First-principles data

Q: What does SevenNet-l3i5 (machine-learned potential) give for tetragonal Nb-Ni-Ru compound Nb₂NiRu (space group P4/mmm, #123) (1/1 superlattice)?
A: The V/N is 15.5 Å^3/atom.